r2SCAN predicts that NiRhIn2 (P4/mmm) has an interband ε2 (3 eV) of 8.2 and an interband ε2 (5 eV) of 8.0.

r2SCAN shifted to the HSE06 gap gives F1 Na3 Se1 (Pm3̄m) an onset of direct absorption at 10 per μm of 4.15 eV, a direct absorption at 589 nm of 0.00 per μm and an efficiency of an ideal solar cell 0.5 μm thick by direct absorption of 1.3 %.

r2SCAN predicts that Cr3 N1 Pt1 (P4̄m2) has a net moment of 0.0 μB/atom.

r2SCAN+U predicts that the (101̄) Mn1 O4 Ti1 surface (P2₁/c) (terminated by 2 O, with MnTi beneath) has a moment within spheres of topmost atoms (Mn) of 2.47 μB.